Simulation summary

Calculations on Fr₂K(CO₃)₂ (C2/m) with DFT-r2SCAN yield a Curie point of 14 K. With DFT-r2SCAN, we obtain for Ni₆PtSb (Fm3̄m) a Curie point of 350 K, a TMF of 418 K, a Curie-Weiss temperature θCW of 408 K and a magnon bandwidth of 799 meV. With DFT-r2SCAN, we obtain for FeTc2O8 (C2/m) a Curie point of 232 K, a TMF of 429 K, a Curie-Weiss temperature θCW of 429 K and a magnon bandwidth of 84 meV. With DFT-r2SCAN, we obtain for V₆O₁₃ (C2/m) a Curie point of 207 K, a TMF of 747 K and a Curie-Weiss temperature θCW of 479 K. With r²SCAN+U, we obtain for Ti₃VO₈ (C222) a Curie point of 2.4 K, a TMF of 3.3 K, a Curie-Weiss temperature θCW of 3.3 K, a magnon bandwidth of 3.0 meV, a spin wave stiffness parameter Dsw of 8.2 meV Å² and an Aex of 0.02 pJ/m. Calculations on Na₂CuMnCl₆ (P1) with r²SCAN+U yield a Curie point of 13 K, a TMF of 31 K, a Curie-Weiss temperature θCW of -12 K, a magnon bandwidth of 16 meV, a spin wave stiffness parameter Dsw of 11 meV Å² and an Aex of 0.07 pJ/m. With DFT-r2SCAN, we obtain for BiCr₂GeO₈ (Cmmm) a Curie point of 176 K, a TMF of 306 K, a Curie-Weiss temperature θCW of 306 K and a magnon bandwidth of 111 meV. With r²SCAN+U, we obtain for V(CO3)2 (P21/c) a Curie point of 17 K, a TMF of 22 K, a Curie-Weiss temperature θCW of 22 K, a magnon bandwidth of 18 meV, a spin wave stiffness parameter Dsw of 47 meV Å² and an Aex of 0.19 pJ/m. Calculations on CrSn2F11 (Iba2) with r²SCAN+U yield a Curie point of 0.83 K, a TMF of 1.2 K, a Curie-Weiss temperature θCW of 1.2 K, a magnon bandwidth of 0.45 meV, a spin wave stiffness parameter Dsw of 0.93 meV Å² and an Aex of 0.01 pJ/m. Calculations on V₁₀Ga₆N (P3̄1m) with DFT-r2SCAN yield a Curie point of 291 K, a TMF of 506 K, a Curie-Weiss temperature θCW of -136 K and a magnon bandwidth of 508 meV. With r²SCAN+U, we obtain for MnP₄O₁₂ (P2₁) a Curie point of 3.9 K, a TMF of 6.1 K, a Curie-Weiss temperature θCW of 6.1 K, a magnon bandwidth of 2.2 meV, a spin wave stiffness parameter Dsw of 5.4 meV Å² and an Aex of 0.03 pJ/m. With r²SCAN+U, we obtain for KRa₂Ni₂F₉ (R3m) a Curie point of 32 K, a TMF of 92 K, a Curie-Weiss temperature θCW of -98 K and a magnon bandwidth of 24 meV.